Calculations on monoclinic bismuth diselenide (C2/m, monoclinic) with r2SCAN and r2SCAN+rVV10 yield a high-frequency dielectric constant ε∞ of 12.1, a lattice contribution to the permittivity ε_latt of 29.5, a refractive index (RI) of 3.48, a Δn of 0.694, a sub-bandgap reflectance of 0.306 and an electronic contribution to the polarizability of 16.6 Å³ per formula unit.
Calculations on tetragonal Al₂SbAs (P4̄m2, tetragonal) with r2SCAN and r2SCAN+rVV10 yield a high-frequency dielectric constant ε∞ of 9.36, a lattice contribution to the permittivity ε_latt of 1.70, a refractive index (RI) of 3.06, a Δn of 0.034, a sub-bandgap reflectance of 0.257 and an electronic contribution to the polarizability of 18.2 Å³ per formula unit.
With r²SCAN, we obtain for rhombohedral NaErS₂ (R3̄m, rhombohedral) a high-frequency dielectric constant ε∞ of 4.76, a lattice contribution to the permittivity ε_latt of 7.56, a refractive index (RI) of 2.18, a Δn of 0.264, a sub-bandgap reflectance of 0.138 and an electronic contribution to the polarizability of 11.7 Å³ per formula unit.
Calculations on tetragonal TlSmMo₂O₈ (P4/nnc, tetragonal) with r²SCAN yield a high-frequency dielectric constant ε∞ of 4.02, a lattice contribution to the permittivity ε_latt of 10.4, a refractive index (RI) of 2.00, a Δn of 0.016, a sub-bandgap reflectance of 0.112 and an electronic contribution to the polarizability of 22.2 Å³ per formula unit.
With r2SCAN+U and HSE06, we obtain for orthorhombic Ba₄LaCrTi₄O₁₅ (Cmmm, orthorhombic) (remark: has imaginary modes) a high-frequency dielectric constant ε∞ of 5.37, a refractive index (RI) of 2.32, a Δn of 0.018, a sub-bandgap reflectance of 0.158, an electronic contribution to the polarizability of 44.4 Å³ per formula unit and a highest polar longitudinal optical phonon frequency of 721 1/cm.
With HSE, we obtain for orthorhombic Y₃BiO₆ (Cmc2₁, orthorhombic) a high-frequency dielectric constant ε∞ of 4.47, a refractive index (RI) of 2.11, a Δn of 0.119, a sub-bandgap reflectance of 0.128 and an electronic contribution to the polarizability of 18.5 Å³ per formula unit.
With HSE, we obtain for monoclinic Li(NH₃)B₃H₈ (Cc, monoclinic) a high-frequency dielectric constant ε∞ of 2.34, a refractive index (RI) of 1.53, a Δn of 0.017, a sub-bandgap reflectance of 0.044 and an electronic contribution to the polarizability of 9.93 Å³ per formula unit.
Calculations on orthorhombic La₃BiO₄Se₃ (Amm2, orthorhombic) with HSE yield a high-frequency dielectric constant ε∞ of 7.17, a refractive index (RI) of 2.68, a Δn of 0.858, a sub-bandgap reflectance of 0.208 and an electronic contribution to the polarizability of 36.8 Å³ per formula unit.
With HSE, we obtain for orthorhombic In₂ZrF₁₁ (Ibam, orthorhombic) a high-frequency dielectric constant ε∞ of 2.57, a refractive index (RI) of 1.60, a Δn of 0.301, a sub-bandgap reflectance of 0.054 and an electronic contribution to the polarizability of 16.2 Å³ per formula unit.
With HSE, we obtain for monoclinic Ca₂AlMoO₆ (P2₁/c, monoclinic) a high-frequency dielectric constant ε∞ of 4.54, a refractive index (RI) of 2.13, a Δn of 0.030, a sub-bandgap reflectance of 0.131 and an electronic contribution to the polarizability of 14.1 Å³ per formula unit.
Calculations on fergusonite lanthanum orthoniobate with HSE yield a high-frequency dielectric constant ε∞ of 4.16, a refractive index (RI) of 2.04, a Δn of 0.084, a sub-bandgap reflectance of 0.117 and an electronic contribution to the polarizability of 10.3 Å³ per formula unit. As measured, it has a refractive index of 2.105 (at 589 nm, middle principal value).
With HSE, we obtain for tetragonal Mn₃O₂F₄ (P4₂/mnm, tetragonal) a high-frequency dielectric constant ε∞ of 3.24, a refractive index (RI) of 1.80, a Δn of 0.171, a sub-bandgap reflectance of 0.082 and an electronic contribution to the polarizability of 10.9 Å³ per formula unit.